DFT results

PuGa4 (space group Imma) / DFT (r2SCAN) / Ga–Ga nearest-neighbor distance 2.60 angstrom / Pu–Ga nearest-neighbor distance 3.03 angstrom
platinum copper silicide Pt6Cu5Si (space group Immm) / DFT (r2SCAN) / Pt–Si nearest-neighbor distance 2.51 angstrom / Pt–Cu nearest-neighbor distance 2.55 angstrom
Fe3Ni3Pd2 intermetallic (space group Pmmm) / DFT (r2SCAN) / Fe–Ni nearest-neighbor distance 2.56 angstrom / Ni–Pd nearest-neighbor distance 2.57 angstrom
La4Ni3O10 (space group Cmce) / DFT (r2SCAN) / Ni–O nearest-neighbor distance 1.91 angstrom / La–O nearest-neighbor distance 2.39 angstrom
Cs2PuCl6 (space group Fm-3m) / r²SCAN+U / Pu–Cl nearest-neighbor distance 2.60 angstrom / Cs–Cl nearest-neighbor distance 3.78 angstrom
Ti12RhGa3 intermetallic (space group P4/mmm) / DFT (r2SCAN) / Ti–Ga nearest-neighbor distance 2.79 angstrom / Ti–Rh nearest-neighbor distance 2.79 angstrom / Ti–Ti nearest-neighbor distance 2.79 angstrom
Ba2NiIn intermetallic (space group Cm) / r²SCAN+rVV10 / Ni–In nearest-neighbor distance 2.61 angstrom / Ba–Ni nearest-neighbor distance 3.21 angstrom
SrIrGa4 intermetallic (space group Pmma) / DFT (r2SCAN) / Ir–Ga nearest-neighbor distance 2.38 angstrom / Sr–Ir nearest-neighbor distance 3.14 angstrom
RhIr6Pt (space group P4/mmm) / DFT (r2SCAN) / Ir–Ir nearest-neighbor distance 2.70 angstrom / Rh–Ir nearest-neighbor distance 2.70 angstrom / Ir–Pt nearest-neighbor distance 2.72 angstrom
ZnCm2(SO4)2(TeO3)2 (space group P-1) / DFT (r2SCAN) / S–O nearest-neighbor distance 1.47 angstrom / Te–O nearest-neighbor distance 1.88 angstrom / Zn–O nearest-neighbor distance 2.03 angstrom / shortest Cm–O bond length 2.35 angstrom
Fe5CoAl6 intermetallic (space group P2/m) / DFT (r2SCAN) / Co–Al nearest-neighbor distance 2.47 angstrom / Fe–Fe nearest-neighbor distance 2.47 angstrom / Fe–Al nearest-neighbor distance 2.49 angstrom
CuMnTe4 (space group P2/m) / r²SCAN+rVV10 / Cu–Te nearest-neighbor distance 2.57 angstrom / Mn–Te nearest-neighbor distance 2.73 angstrom